Calculated properties

Within HSE06+SOC, holes in Hf₂(CN₂)N₂ (P3̄m1, No. 164) is found to have a 900 K Seebeck coefficient when doped to 1e+18 carriers per cubic centimeter of 749 uV/K, a 900 K Seebeck coefficient when doped to 1e+19 carriers per cubic centimeter of 550 uV/K, a 900 K Seebeck coefficient when doped to 1e+20 carriers per cubic centimeter of 353 uV/K and a 900 K Seebeck coefficient when doped to 1e+21 carriers per cubic centimeter of 166 uV/K. Within r2SCAN+SOC, electrons in C₄H₁₂CaO₁₀ (P1̄, No. 2) (remark: The electrons are so heavy that they may hop rather than move in bands, which the calculation assumes) is found to have a 900 K Seebeck coefficient when doped to 1e+18 carriers per cubic centimeter of -772 uV/K, a 900 K Seebeck coefficient when doped to 1e+19 carriers per cubic centimeter of -574 uV/K, a 900 K Seebeck coefficient when doped to 1e+20 carriers per cubic centimeter of -375 uV/K and a 900 K Seebeck coefficient when doped to 1e+21 carriers per cubic centimeter of -174 uV/K. Within HSE06+SOC, holes in Sc₂In₄O₉ (P3̄c1, No. 165) is found to have a 900 K Seebeck coefficient when doped to 1e+18 carriers per cubic centimeter of 831 uV/K, a 900 K Seebeck coefficient when doped to 1e+19 carriers per cubic centimeter of 632 uV/K, a 900 K Seebeck coefficient when doped to 1e+20 carriers per cubic centimeter of 434 uV/K and a 900 K Seebeck coefficient when doped to 1e+21 carriers per cubic centimeter of 242 uV/K. Electrons in ordered Mg₀.₂Cd₀.₈Se (R3m, No. 160) was studied in r2SCAN+SOC, where its 900 K Seebeck coefficient when doped to 1e+18 carriers per cubic centimeter equals -377 uV/K, its 900 K Seebeck coefficient when doped to 1e+19 carriers per cubic centimeter equals -192 uV/K and its 900 K Seebeck coefficient when doped to 1e+20 carriers per cubic centimeter equals -60 uV/K. Within HSE06+SOC, holes in Cs₂Au₂SnS₄ (Fddd, No. 70) is found to have a 900 K Seebeck coefficient when doped to 1e+18 carriers per cubic centimeter of 766 uV/K, a 900 K Seebeck coefficient when doped to 1e+19 carriers per cubic centimeter of 568 uV/K, a 900 K Seebeck coefficient when doped to 1e+20 carriers per cubic centimeter of 369 uV/K and a 900 K Seebeck coefficient when doped to 1e+21 carriers per cubic centimeter of 172 uV/K. Within HSE06+SOC, holes in Ag2Ga2TeSe3 (C2) is found to have a 900 K Seebeck coefficient when doped to 1e+18 carriers per cubic centimeter of 647 uV/K, a 900 K Seebeck coefficient when doped to 1e+19 carriers per cubic centimeter of 450 uV/K, a 900 K Seebeck coefficient when doped to 1e+20 carriers per cubic centimeter of 266 uV/K and a 900 K Seebeck coefficient when doped to 1e+21 carriers per cubic centimeter of 120 uV/K. Within r2SCAN+SOC, electrons in La₃SbS₆ (Cmc2₁, No. 36) is found to have a 900 K Seebeck coefficient when doped to 1e+18 carriers per cubic centimeter of -699 uV/K and a 900 K Seebeck coefficient when doped to 1e+19 carriers per cubic centimeter of -502 uV/K. Electrons in NaMgH3 (Pnma) was studied in HSE06+SOC, where its 900 K Seebeck coefficient when doped to 1e+18 carriers per cubic centimeter equals -640 uV/K, its 900 K Seebeck coefficient when doped to 1e+19 carriers per cubic centimeter equals -444 uV/K, its 900 K Seebeck coefficient when doped to 1e+20 carriers per cubic centimeter equals -265 uV/K and its 900 K Seebeck coefficient when doped to 1e+21 carriers per cubic centimeter equals -146 uV/K. Within r2SCAN+SOC, electrons in PbSO₄ (Pnma, No. 62) is found to have a 900 K Seebeck coefficient when doped to 1e+18 carriers per cubic centimeter of -798 uV/K, a 900 K Seebeck coefficient when doped to 1e+19 carriers per cubic centimeter of -599 uV/K, a 900 K Seebeck coefficient when doped to 1e+20 carriers per cubic centimeter of -401 uV/K and a 900 K Seebeck coefficient when doped to 1e+21 carriers per cubic centimeter of -204 uV/K. Holes in CaSn₂F₆ (P1̄, No. 2) was studied in r2SCAN+SOC, where its 900 K Seebeck coefficient when doped to 1e+18 carriers per cubic centimeter equals 749 uV/K, its 900 K Seebeck coefficient when doped to 1e+19 carriers per cubic centimeter equals 551 uV/K, its 900 K Seebeck coefficient when doped to 1e+20 carriers per cubic centimeter equals 352 uV/K and its 900 K Seebeck coefficient when doped to 1e+21 carriers per cubic centimeter equals 151 uV/K. Within HSE06+SOC, holes in Ba₃MgGe₂ (Ibam, No. 72) is found to have a 900 K Seebeck coefficient when doped to 1e+18 carriers per cubic centimeter of -117 uV/K, a 900 K Seebeck coefficient when doped to 1e+19 carriers per cubic centimeter of 100 uV/K, a 900 K Seebeck coefficient when doped to 1e+20 carriers per cubic centimeter of 318 uV/K and a 900 K Seebeck coefficient when doped to 1e+21 carriers per cubic centimeter of 139 uV/K. Electrons in YCu₃S₃ (P3̄1m, No. 162) was studied in r2SCAN+SOC, where its 900 K Seebeck coefficient when doped to 1e+18 carriers per cubic centimeter equals -767 uV/K, its 900 K Seebeck coefficient when doped to 1e+19 carriers per cubic centimeter equals -570 uV/K, its 900 K Seebeck coefficient when doped to 1e+20 carriers per cubic centimeter equals -373 uV/K and its 900 K Seebeck coefficient when doped to 1e+21 carriers per cubic centimeter equals -186 uV/K. Holes in Pt₅InP (P4/mmm, No. 123) was studied in HSE06+SOC, where its 900 K Seebeck coefficient when doped to 1e+18 carriers per cubic centimeter equals -3 uV/K, its 900 K Seebeck coefficient when doped to 1e+19 carriers per cubic centimeter equals -3 uV/K, its 900 K Seebeck coefficient when doped to 1e+20 carriers per cubic centimeter equals -2 uV/K and its 900 K Seebeck coefficient when doped to 1e+21 carriers per cubic centimeter equals 5 uV/K. Within r2SCAN+SOC, electrons in Sr₄AsNTe (Cmcm, No. 63) (remark: The undoped crystal's own electrons and holes change the coefficient by 10 μV/K or more up to 10¹⁸ per cm³ at 900 K, and the second set's often at heavier doping and lower temperature too. Those values hang on the gap, and on giving electrons and holes the same relaxation time. r2SCAN usually makes a gap too narrow. HSE06 gives these bands a gap of 1.13 eV) is found to have a 900 K Seebeck coefficient when doped to 1e+18 carriers per cubic centimeter of -274 uV/K, a 900 K Seebeck coefficient when doped to 1e+19 carriers per cubic centimeter of -315 uV/K and a 900 K Seebeck coefficient when doped to 1e+20 carriers per cubic centimeter of -146 uV/K. Within HSE06+SOC, electrons in CaGe₃S₄ (Cmcm, No. 63) is found to have a 900 K Seebeck coefficient when doped to 1e+18 carriers per cubic centimeter of -641 uV/K, a 900 K Seebeck coefficient when doped to 1e+19 carriers per cubic centimeter of -449 uV/K, a 900 K Seebeck coefficient when doped to 1e+20 carriers per cubic centimeter of -272 uV/K and a 900 K Seebeck coefficient when doped to 1e+21 carriers per cubic centimeter of -133 uV/K. Holes in La(CO₃)F (P6̄2m, No. 189) was studied in r2SCAN+SOC, where its 900 K Seebeck coefficient when doped to 1e+18 carriers per cubic centimeter equals 850 uV/K, its 900 K Seebeck coefficient when doped to 1e+19 carriers per cubic centimeter equals 652 uV/K, its 900 K Seebeck coefficient when doped to 1e+20 carriers per cubic centimeter equals 453 uV/K and its 900 K Seebeck coefficient when doped to 1e+21 carriers per cubic centimeter equals 252 uV/K. Within r2SCAN+SOC, electrons in ordered CdTe₀.₂₅Se₀.₇₅ (P4̄3m, No. 215) is found to have a 900 K Seebeck coefficient when doped to 1e+18 carriers per cubic centimeter of -342 uV/K and a 900 K Seebeck coefficient when doped to 1e+19 carriers per cubic centimeter of -169 uV/K. Holes in Ca3(BH4)3(BO3) (Cmc21) was studied in r2SCAN+SOC, where its 900 K Seebeck coefficient when doped to 1e+18 carriers per cubic centimeter equals 745 uV/K, its 900 K Seebeck coefficient when doped to 1e+19 carriers per cubic centimeter equals 547 uV/K, its 900 K Seebeck coefficient when doped to 1e+20 carriers per cubic centimeter equals 348 uV/K and its 900 K Seebeck coefficient when doped to 1e+21 carriers per cubic centimeter equals 150 uV/K. Holes in C2H4AgN5O5 (Cc) was studied in r2SCAN+SOC (remark: The holes are so heavy that they may hop rather than move in bands, which the calculation assumes), where its 900 K Seebeck coefficient when doped to 1e+18 carriers per cubic centimeter equals 828 uV/K, its 900 K Seebeck coefficient when doped to 1e+19 carriers per cubic centimeter equals 629 uV/K, its 900 K Seebeck coefficient when doped to 1e+20 carriers per cubic centimeter equals 431 uV/K and its 900 K Seebeck coefficient when doped to 1e+21 carriers per cubic centimeter equals 230 uV/K. Within r2SCAN+SOC, holes in HgAl₂S₄ (I4̄, No. 82) is found to have a 900 K Seebeck coefficient when doped to 1e+18 carriers per cubic centimeter of 847 uV/K, a 900 K Seebeck coefficient when doped to 1e+19 carriers per cubic centimeter of 649 uV/K, a 900 K Seebeck coefficient when doped to 1e+20 carriers per cubic centimeter of 450 uV/K and a 900 K Seebeck coefficient when doped to 1e+21 carriers per cubic centimeter of 252 uV/K. Within HSE06+SOC, holes in CaCuSF (P4/nmm, No. 129) is found to have a 900 K Seebeck coefficient when doped to 1e+18 carriers per cubic centimeter of 760 uV/K, a 900 K Seebeck coefficient when doped to 1e+19 carriers per cubic centimeter of 561 uV/K, a 900 K Seebeck coefficient when doped to 1e+20 carriers per cubic centimeter of 363 uV/K and a 900 K Seebeck coefficient when doped to 1e+21 carriers per cubic centimeter of 165 uV/K. Within r2SCAN+SOC, holes in PbSbO2Cl (Cmcm) is found to have a 900 K Seebeck coefficient when doped to 1e+18 carriers per cubic centimeter of 738 uV/K, a 900 K Seebeck coefficient when doped to 1e+19 carriers per cubic centimeter of 540 uV/K, a 900 K Seebeck coefficient when doped to 1e+20 carriers per cubic centimeter of 343 uV/K and a 900 K Seebeck coefficient when doped to 1e+21 carriers per cubic centimeter of 160 uV/K. Holes in ScAlO3 perovskite (Pnma) was studied in HSE06+SOC, where its 900 K Seebeck coefficient when doped to 1e+18 carriers per cubic centimeter equals 751 uV/K, its 900 K Seebeck coefficient when doped to 1e+19 carriers per cubic centimeter equals 553 uV/K, its 900 K Seebeck coefficient when doped to 1e+20 carriers per cubic centimeter equals 358 uV/K and its 900 K Seebeck coefficient when doped to 1e+21 carriers per cubic centimeter equals 182 uV/K. Within HSE06+SOC, electrons in cubic BN is found to have a 900 K Seebeck coefficient when doped to 1e+18 carriers per cubic centimeter of -616 uV/K, a 900 K Seebeck coefficient when doped to 1e+19 carriers per cubic centimeter of -418 uV/K, a 900 K Seebeck coefficient when doped to 1e+20 carriers per cubic centimeter of -226 uV/K and a 900 K Seebeck coefficient when doped to 1e+21 carriers per cubic centimeter of -76 uV/K. Within hybrid DFT (HSE06), holes in LiSmGe (P6̄2m, No. 189) is found to have a 900 K Seebeck coefficient when doped to 1e+21 carriers per cubic centimeter of 107 uV/K. Electrons in SrAl2O4 (P21) was studied in r2SCAN+SOC, where its 900 K Seebeck coefficient when doped to 1e+18 carriers per cubic centimeter equals -530 uV/K, its 900 K Seebeck coefficient when doped to 1e+19 carriers per cubic centimeter equals -334 uV/K and its 900 K Seebeck coefficient when doped to 1e+20 carriers per cubic centimeter equals -153 uV/K. Within r2SCAN+SOC, holes in Ga4SnSb2Te (I-42m) (remark: The undoped crystal's own electrons and holes change the coefficient by 10 μV/K or more up to 10¹⁸ per cm³ at 600 K and up to 10¹⁹ at 900 K, and the second set's often at heavier doping and lower temperature too. Those values, of which some even have their sign reversed, hang on the gap, and on giving electrons and holes the same relaxation time. r2SCAN usually makes a gap too narrow. HSE06 gives these bands a gap of 0.63 eV) is found to have a 900 K Seebeck coefficient when doped to 1e+18 carriers per cubic centimeter of -133 uV/K, a 900 K Seebeck coefficient when doped to 1e+19 carriers per cubic centimeter of 222 uV/K, a 900 K Seebeck coefficient when doped to 1e+20 carriers per cubic centimeter of 191 uV/K and a 900 K Seebeck coefficient when doped to 1e+21 carriers per cubic centimeter of 83 uV/K. Electrons in YF₃ (Cmcm, No. 63) was studied in HSE06+SOC, where its 900 K Seebeck coefficient when doped to 1e+18 carriers per cubic centimeter equals -704 uV/K, its 900 K Seebeck coefficient when doped to 1e+19 carriers per cubic centimeter equals -507 uV/K, its 900 K Seebeck coefficient when doped to 1e+20 carriers per cubic centimeter equals -312 uV/K and its 900 K Seebeck coefficient when doped to 1e+21 carriers per cubic centimeter equals -148 uV/K. Electrons in Bi₄GeSe₇ (P3̄m1, No. 164) was studied in HSE06+SOC, where its 900 K Seebeck coefficient when doped to 1e+19 carriers per cubic centimeter equals -171 uV/K and its 900 K Seebeck coefficient when doped to 1e+20 carriers per cubic centimeter equals -112 uV/K. Holes in MgTi₂O₅ (C2/c, No. 15) was studied in r2SCAN+SOC, where its 900 K Seebeck coefficient when doped to 1e+18 carriers per cubic centimeter equals 838 uV/K, its 900 K Seebeck coefficient when doped to 1e+19 carriers per cubic centimeter equals 640 uV/K, its 900 K Seebeck coefficient when doped to 1e+20 carriers per cubic centimeter equals 442 uV/K and its 900 K Seebeck coefficient when doped to 1e+21 carriers per cubic centimeter equals 245 uV/K. Holes in Pd₃Ga₇ (Im3̄m, No. 229) was studied in r2SCAN+SOC (remark: The undoped crystal's own electrons and holes change the coefficient by 10 μV/K or more up to 10²¹ per cm³ at 300 K, up to 10²¹ at 600 K and up to 10²¹ at 900 K, and the second set's often at heavier doping and lower temperature too. Those values hang on the overlap, and on giving electrons and holes the same relaxation time. HSE06 gives these bands no gap), where its 900 K Seebeck coefficient when doped to 1e+18 carriers per cubic centimeter equals 5 uV/K, its 900 K Seebeck coefficient when doped to 1e+19 carriers per cubic centimeter equals 5 uV/K, its 900 K Seebeck coefficient when doped to 1e+20 carriers per cubic centimeter equals 5 uV/K and its 900 K Seebeck coefficient when doped to 1e+21 carriers per cubic centimeter equals 3 uV/K. Holes in Cu₂HgSnTe₃Se (Cm, No. 8) was studied in HSE06+SOC, where its 900 K Seebeck coefficient when doped to 1e+18 carriers per cubic centimeter equals -85 uV/K, its 900 K Seebeck coefficient when doped to 1e+19 carriers per cubic centimeter equals 26 uV/K, its 900 K Seebeck coefficient when doped to 1e+20 carriers per cubic centimeter equals 211 uV/K and its 900 K Seebeck coefficient when doped to 1e+21 carriers per cubic centimeter equals 95 uV/K.